Calculated properties

orthorhombic strontium calcium cadmium phosphide (SrCaCdP2) (space group Cmc2_1) | PET-OMat-S (machine-learned potential) | polycrystalline shear modulus in the Voigt-Reuss-Hill approximation 30.25 GPa | Hill-averaged Young's modulus 74.23 GPa | largest normal-mode wavenumber at the simulation cell's Brillouin-zone center 269.1 1/cm | Poisson's ratio (Voigt–Reuss–Hill average) 0.227 | longitudinal sound velocity vl (polycrystalline) 4.652 km/s | polycrystalline transverse sound velocity 2.764 km/s
m-hafnia, Lu_Hf-Mg_Hf | HSE06 (remark: the host may rearrange around Lu_Hf–Mg_Hf(+2); shallow levels aren't counted) | maximum stable charge 2 e
tetragonal CrMoNi8 intermetallic (space group P4/m) | HSE06 | average volume per atom 10.8 A^3/atom
monoclinic Y2CaSe2S2 (space group P2/m) | r2SCAN+rVV10 | Ca-site Vzz -1.91 ×10²¹ V/m² | asymmetry parameter of the electric field gradient at Ca 0.28 | Ca quadrupolar coupling constant CQ (absolute value) 1.88 MHz | max. NQR freq. (Ca) 0.401 MHz | Se-site Vzz -5.08 ×10²¹ V/m² | asymmetry parameter of the electric field gradient at Se 0.54
ThGeSe (space group I4/mmm) | PBEsol + SOC | electron-phonon coupling parameter λep 0.47 | percentage of the electron-phonon coupling constant λ from the three lowest branches 42 % | superconducting critical temperature Tc 0.55 K | anisotropic superconducting transition temperature 1.5 K | Tc^McMillan 0.63 K | Tc (Allen-Dynes) 0.64 K
Ca3Ru gate on amorphous ZrO2 | r2SCAN with HSE06 band edges (remark: a learned potential made the glass; doubtful) | barrier height ΦBp 4.411 eV
rhombohedral scandium zirconium nitride (Sc5Zr3N8) (space group R-3m) | r2SCAN | absorption cross section per unit volume of a small sphere in water from 400 to 700 nm 24 μm²/μm³ | absorption cross section per unit volume of a small sphere in water from 700 to 1350 nm 18 μm²/μm³
triclinic Pt8Sr2Sb5P7 (space group P1) | optB88-vdW (remark: doubtful: it includes the strain energy of another functional's geometry) | ΔH_mix relative to SrPt4Sb6 (C2/c) and SrPt4P6 (C2/c) 71.20 meV atom⁻¹
rhombohedral LaPd4Zn2Al intermetallic (space group R-3m) | r2SCAN | ε″ (interband, 0.5 eV) 79 | ε″ (interband, 0.75 eV) 66 | ε″ (interband, 1 eV) 42 | ε″ (interband, 1.25 eV) 28 | ε″ (interband, 1.5 eV) 21 | ε″ (interband, 2 eV) 9.3
La2Ni3ZnGa4 (space group P-4m2) | r2SCAN | average atomic basin volume of lanthanum from Bader analysis 21.4 Å³ | average atomic basin volume of nickel from Bader analysis 16.7 Å³ | average atomic basin volume of zinc from Bader analysis 16.2 Å³ | average atomic basin volume of gallium from Bader analysis 17.4 Å³
Mg3Sc4Hf (space group P4/mmm), neutral Sc-on-Mg antisite (site 1 of 2), 32-atom cell, from the pure elements | r2SCAN | E_form 0.35 eV
SrCd3O4 (space group Cmmm) | r2SCAN | electron effective mass mn* (density of states) 0.18 m0 | effective density of states at the conduction band edge at 300 K 2e+18 cm^-3 | energy difference between the first and second conduction bands 4.61 eV | mh 0.99 m0 | density of states effective mass of holes 3.0 m0 | valence-band effective DOS at 300 K 1.3e+20 cm^-3
orthorhombic TaWNi6 intermetallic (space group Pmm2) | r2SCAN | average volume per atom 11.8 A^3/atom
orthorhombic La5CoGa2 intermetallic (space group Pbam) | r2SCAN | n(Ga 4s) per atom summed over filled states 1.2 | DOS-weighted average of E − EF over occupied Ga 4s states -5.67 eV | n(Ga 4p) per atom summed over filled states 2.1 | DOS-weighted average of E − EF over occupied Ga 4p states -1.07 eV
monoclinic calcium yttrium iridium oxide (CaY2IrO6) (space group P2_1/c) | HSE06 | theoretical band gap Eg 1.59 eV
TbMnO3 (space group Pnma) | revPBE+D3 (remark: the highest polar mode's) | νTO(Γ) 567 1/cm
TaB2 on Si(001) | r2SCAN with HSE06 band edges (remark: this method failed its lab check) | barrier height ΦBn 0.44 eV | barrier height ΦBp 0.67 eV
amorphous Ta2O5, interstitial Fe, mean over sites | HSE06 (remark: this method failed its lab check; a learned potential made the glass) | Hubbard correlation energy U_eff of the center with charge +2 2.10 eV
monoclinic palladium germanide (Pd5Ge) (space group C2/m), in the Cu5Ge lattice | PET-OMat-S (machine-learned potential) (remark: without LO-TO splitting) | highest-frequency Γ mode without LO–TO splitting 325 1/cm
Ga4As3N (space group P-43m) | r2SCAN (remark: may be too low, without LO-TO splitting) | largest phonon frequency in the Brillouin zone 491 1/cm
monoclinic sodium gallium uranium oxide (NaGaUO5) (space group C2/c) | r2SCAN | E_hull 63 meV atom⁻¹ | cohesive energy (E_coh) 5.62 eV/atom | D_calc 5.85 g/cm³ | formation energy E_f calculated with spin–orbit coupling (SOC) -2.704 eV/atom
orthorhombic cesium silver tantalum sulfide (Cs2AgTaS4) (space group Fddd), free holes | r2SCAN + SOC | maximum S²σ/τ at 300 K 16 ×10¹⁰ W/(m K² s) | maximum S²σ/τ at 600 K 27 ×10¹⁰ W/(m K² s) | maximum S²σ/τ at 900 K 35 ×10¹⁰ W/(m K² s)
rhombohedral yttrium niobium oxide (Y6NbO12) (space group R-3) | HISS | theoretical band gap Eg 0.00 eV
orthorhombic zirconium cobalt boride (Zr2Co5B4) (space group Fmmm) | r2SCAN | resistivity × MFP, worst axis 19.5 ×10⁻¹⁶ Ω m²
monoclinic Fe2Ge3O8 (space group C2/m) | HSE06 | maximum absolute local magnetic moment on Fe (atomic-sphere integration) 3.38 μB
monoclinic Pt2CuAu6 intermetallic (space group C2/m) | r2SCAN | bandwidth of hyperbolic dispersion 0.00 eV | mean imaginary dielectric constant ε₂ due to interband transitions at wavelengths of 800 to 2500 nm 25
amorphous 37.9Ta2O5·44.1TiO2·17.9SrO | r2SCAN with HSE06's shift (remark: a learned potential made the glass) | theoretical Tauc-plot optical bandgap 4.27 eV | index of refraction at 633 nm 2.138
tetragonal Rh2CuSn intermetallic (space group P4/mmm) | r2SCAN | CIE L* 77 | CIELAB a* 1 | CIE 1976 b* coordinate 0.00 | metric chroma C*ab 1
P63/mmc MoTe2(0001) on P42/nmc HfO2(001), fit 2 | r2SCAN+rVV10 | work of separation 0.339 J m-2 | shortest nearest-neighbor distance across the interface 3.31 Å | interfacial dipole -0.188 eV
monoclinic potassium barium protactinium sulfide (K3Ba2PaS6) (space group C2/m) | r2SCAN+rVV10 | elastic modulus c46 4.4 GPa
cubic hafnium iron ruthenium germanide (HfFeRuGe) (space group F-43m) | r2SCAN | theoretical minimum direct band gap with spin-orbit coupling 0.35 eV
chalcopyrite-type CuPN2 | r2SCAN | lowest ω_opt(Γ) (< 0 if imaginary) 115.8 1/cm | ⟨ε∞⟩ 6.073 | isotropically averaged refractive index n(λ → ∞) 2.464 | birefringence Δn (ne − no) -0.030